Simulation summary

MoCo8 (I4/mmm, #139) / DFT-PBEsol / unit cell volume (Z = 2) 193.2 Å³ / volume per atom 10.74 Å³
Gd3Cu2Ge4 (C2/m, #12) / DFT-r2SCAN / unit-cell volume (18 atoms) 361.8 Å³
Ag5In5Sn2(SO4)12 (P2/m) / DFT-HSE06 / conventional cell volume 1045 Å³ / number of formula units Z 1
GeC3 (Imm2, #44) / GFN1-xTB (tight binding) / unit cell volume (Z = 4) 140.7 Å³ / volume per atom 8.794 Å³
Bi2Sb2S3Te3 (Cm) / PET-OMat-S+D3(BJ) (machine-learned potential) / cell volume V 576.4 Å³ / number of formula units Z 2
GaAlSb2Se6 (Pmn21, #31) / r2SCAN+D3 / unit cell volume 518.8 Å³ / number of formula units Z 2
ScCu4Ga (F-43m) / DFT-PBEsol / unit cell volume 321.1 Å³ / number of atoms in the cell 24 / volume per atom 13.38 Å³
Fe6CoPtNi4 (Amm2, #38) / EAM (force field) / unit cell volume (24 atoms) 275.4 Å³
SnPbCdO2Cl2 (Cm, #8) / DFT (LDA) / unit cell volume 278.0 Å³ / number of atoms in the cell 14
β-LiAl (Fd-3m) / DFT-r2SCAN / cell volume 256.9 Å³ / number of formula units Z 8
Ca4AsP7 (Cm, #8) / DFT-r2SCAN / unit cell volume 494.9 Å³ / number of atoms in the cell 24
AlIn3NPAs2 (Amm2, #38) / DFT-r2SCAN / unit cell volume 360.1 Å³ / number of atoms in the cell 16
Pb2GeO6 (Pbcn, #60) / DFT-r2SCAN / conventional cell volume 443.2 Å³ / number of formula units Z 4
VNi2Al (P4/mmm) / DFT-PBEsol / cell volume 46.47 Å³ / number of atoms in the cell 4
Ag2GaBS4 (I-4) / r2SCANh / conventional cell volume 299.7 Å³ / number of formula units Z 2
SnPbS4 (P3m1, #156) / PBE+D3(BJ) / unit-cell volume 138.2 Å³ / number of atoms in the cell 6 / volume per atom 23.04 Å³